DFT results

Cs2TaCl6 (cesium tantalum chloride) (space group P-3m1, No. 164) by DFT-PBEsol => conventional cell volume (9 atoms) 261.6 Å³
GaTeCl (space group P2_1/m, No. 11) by rVV10 => volume of the unit cell 179.7 Å³, number of atoms in the cell 6, volume per atom 29.95 Å³
LiBH4 (space group P4_2/nmc, No. 137) by r2SCAN+D4 => cell volume V (12 atoms) 89.52 Å³, volume per atom 7.460 Å³
Na3Ba3BiP2 (sodium barium bismuth phosphide) (space group P-6, No. 174) by DFT-r2SCAN => unit cell volume (9 atoms) 282.7 Å³, volume per atom 31.41 Å³